DFT results

Pr4Si3S12 in R3c was studied in DFT-r2SCAN, where its in-plane electron effective mass m*_ab equals 14 mₑ and its effective electron mass in the c direction equals 0.67 mₑ.
Within DFT-r2SCAN, Co₂NiZnN in P4/mmm is found to have a site-projected magnetic moment of Co of 1.34 μ_B, a site-projected magnetic moment of Ni of 0.32 μ_B, a site-projected magnetic moment of Zn of -0.05 μ_B and a site-projected magnetic moment of N of 0.13 μ_B.
a film of YIr₂(111) [Fd3̄m] on CoPt(101) [P4/mmm] was studied in r²SCAN+rVV10, where its work of separation W_sep equals 3.78 J m-2, its shortest nearest-neighbor distance across the interface equals 2.50 Å and its V_CPD equals -1.60 eV.
WRuAl in Cmcm was studied in DFT-r2SCAN, where its principal EFG component V_zz at the W site equals 11.4 ×10²¹ V/m², its EFG asymmetry parameter η at the W site equals 0.47, its principal EFG component V_zz at the Ru site equals 3.86 ×10²¹ V/m², its EFG asymmetry parameter η at the Ru site equals 0.55, its magnitude of the Ru quadrupole coupling constant equals 43.0 MHz and its highest pure quadrupole resonance frequency of ruthenium equals 12.2 MHz.
arsenic(III) fluoride (AsF₃) in Ama2 was studied in rev-vdW-DF2, where its volume per atom equals 16.1 Å³/atom.
Within r²SCAN with spin–orbit coupling, electrons in BaAgBiTe3 in P21/m (remark: The undoped crystal's own electrons and holes change the coefficient by 10 μV/K or more up to 10¹⁹ per cm³ at 600 K and up to 10²⁰ at 900 K, and the second set's often at heavier doping and lower temperature too. Those values hang on the gap, and on giving electrons and holes the same relaxation time. r2SCAN usually makes a gap too narrow. HSE06 gives these bands a gap of 0.54 eV) is found to have a Seebeck coefficient (1e+18 cm⁻³ doping, 600 K) of -184 μV K⁻¹, a Seebeck coefficient (1e+19 cm⁻³ doping, 600 K) of -249 μV K⁻¹ and a Seebeck coefficient (1e+20 cm⁻³ doping, 600 K) of -119 μV K⁻¹.
barium magnesium fluoride (BaMgF₄) in Cmc2₁ was studied in SCAN, where its formation energy equals -4.05 eV/atom.
Ba₁₁W₄O₂₃ in P1 was studied in DFT-HSE06, where its calculated E_g equals 4.66 eV.
Within DFT-HSE06, interstitial H in ICl3 in P21/c is found to have an ε(+/0) − E_v of 1.42 eV, an E_c − ε(+/0) of 1.47 eV, an ε(0/−) − E_v of 1.96 eV and an E_c − ε(0/−) of 0.93 eV.
Li₇CrN₄ in P4₂/nmc was studied in DFT-r2SCAN, where its calculated direct gap E_g^dir equals 0.17 eV.
Na₄Bi₃VSe₈ in R3̄m was studied in r²SCAN+rVV10, where its magnitude of the V quadrupole coupling constant equals 1.40 MHz and its highest pure quadrupole resonance frequency of vanadium equals 0.283 MHz.
Co_Ge in ordered GeSe₀.₈₇₅S₀.₁₂₅ in P1̄ (on the 2i (0.33, 0.73, 0.63) site) was studied in r²SCAN+rVV10 with HSE06 band edges, where its zero-phonon line energy E_ZPL for capture of an electron by the defect with charge 0 equals 0.74 eV, its d_FC (electron capture, initial charge state 0) equals 0.25 eV, its mean phonon energy E_ph for capture of an electron by the 0 charge state equals 14 meV, its lower bound on the Huang–Rhys factor S for electron capture in charge state 0 equals 18.1, its classical barrier for nonradiative electron capture in the 0 charge state equals 0.25 eV and its photoluminescence peak energy for radiative recombination of a conduction-band electron with the defect in charge state 0 equals 0.50 eV.
Within r²SCAN+rVV10, LiZn2InTe4 in I-42m is found to have an E_hull of 8 meV/atom, an energy of cohesion of 2.84 eV/atom, a theoretical density of 5.26 g/cc and a formation energy E_f calculated with spin–orbit coupling (SOC) of -0.625 eV/atom.
Within DFT-r2SCAN, Y₃BC₃ in Cmcm is found to have a lightness (L*) of 62, a CIE a* of 1, a CIELAB yellow-blue coordinate b* of 2 and a chroma C* of 2.
ScSbO₄ in I4₁/a was studied in r²SCAN+D3(BJ), where its lowest zone-centre optic mode frequency (negative when imaginary) equals -100.4 1/cm, its relative permittivity ε_r (electronic contribution, averaged over directions) equals 4.642, its isotropically averaged refractive index n(λ → ∞) equals 2.154 and its Δn (n_e − n_o) equals -0.073.
Within DFT-r2SCAN, the (001) surface of YZrGa₄ in I4̄m2 (remark: on the Y side of (001), next to Ga and Y) is found to have an energy barrier for N₂ dissociation from the molecularly adsorbed state (r²SCAN) of 0.65 eV, a transition-state energy E_TS for dissociative adsorption of N₂ (r²SCAN) of -0.25 eV and a DFT-r2SCAN energy of side-by-side N₂ dissociation products of -2.04 eV.
CuAu in Pmma was studied in DFT-r2SCAN, where its reflectance at a wavelength of 450 nm equals 54 %, its reflectance at a wavelength of 550 nm equals 63 %, its reflectance at a wavelength of 633 nm equals 69 % and its reflectance at a wavelength of 650 nm equals 72 %.
Within DFT-r2SCAN, CaRuO₄ in Pbcn (300 K) is found to have a cubic anharmonic force as a percentage of the harmonic force at classical thermal displacements of 16, a Γ_4ph as a percentage of Γ_total for heat-carrying phonons of 15 and an off-diagonal contribution to lattice thermal conductivity in percent of 19.
Within r²SCAN+rVV10 with HSE06 band edges, Sb vacancy in ScSbSe3 in P21/m (in the growth that favours it most) (remark: further charges may be stable) is found to have a defect formation enthalpy with the Fermi energy at midgap of -0.43 eV.
Within DFT-HSE06, CsYTlInI₆ in R3 is found to have a calculated E_g of 3.34 eV.
Within DFT-PBEsol, ordered Ga₀.₂Al₀.₈As₀.₄Sb₀.₆ in I4̄m2 (remark: doubtful) is found to have an effective mass of electrons of 0.18 mₑ.
Within r²SCAN+rVV10 with HSE06 band edges, a film of Pt(111) on tetragonal zirconia-structured HfO₂(001) is found to have an electron injection barrier of 2.58 eV. When Pt on HfO2 is measured, the Schottky barrier for electrons is 3.3 eV (film, from band gap minus valence band offset, XPS).
NiTi2O2(PO4)2 in P21/c was studied in r²SCAN+U, where its E_hull equals 0.0 meV/atom and its theoretical density equals 3.62 g/cc.
Within DFT-HSE06, MnCoNbSi2 in I-4m2 (on the lattice of MnCoZrSi2) is found to have a density of states within about 0.2 eV of the Fermi energy of 0.244 states/eV per atom, a spin polarisation in the vicinity of the Fermi level of -47.13 % and a maximum local spin moment of 3.414 μ_B.
Ta₆FeAs₂ in P6̄2m was studied in DFT-r2SCAN, where its magnetic moment equals 0.00 μB/atom.
Fr₄ZnBi₂ in C222₁ was studied in r²SCAN+rVV10, where its mean Fr Bader volume equals 49.5 Å³, its mean Zn Bader volume equals 32.3 Å³ and its mean Bi Bader volume equals 62.7 Å³.
Sc₃TaRh₄ in Im3̄m was studied in DFT-r2SCAN, where its formation energy equals -0.86 eV/atom.
Within DFT-r2SCAN, YMgPt in Pnma (remark: metallic, and in good metals electrons carry most of the heat) is found to have a bulk-to-shear modulus ratio of 2.87, a longitudinal sound velocity of 4.06 km/s, a transverse wave speed c_T of 1.98 km/s, a mean sound speed of 2.23 km/s, a Debye temperature of 239 K and a minimum lattice thermal conductivity of 0.58 W/(m K).
The (100) surface of Cs₂NiCl₅ in I4mm (18.0 Å thick) was studied in DFT (LDA), where its maximum local spin moment equals 0.659 μ_B.
Within r²SCAN+rVV10 shifted to the HSE06 gap, C₅H₅CuN₃O₆ in C2/c is found to have a direct absorption onset at α = 1 μm⁻¹ of 3.74 eV, a calculated absorption threshold measured from the band-gap energy of 0.00 eV, a direct absorption onset at α = 10 μm⁻¹ of 4.76 eV, a linear absorption coefficient (direct transitions, 589 nm) of 0.00 per μm and a maximum theoretical PV efficiency for a 0.5-micrometer-thick absorber (direct absorption only) of 0.3 %.
Within DFT-r2SCAN, MnRhAs₂ in P3̄m1 is found to have a site-projected magnetic moment of Mn of 3.95 μ_B, a site-projected magnetic moment of Rh of 0.28 μ_B and a site-projected magnetic moment of As of -0.07 μ_B.
Within r²SCAN+rVV10, K₃PrY₂Te₆ in C2/m is found to have a hole effective mass along a of 0.40 mₑ, a hole effective mass along the b axis of 0.40 mₑ and an out-of-plane hole effective mass (⊥ ab) of 2.2 mₑ.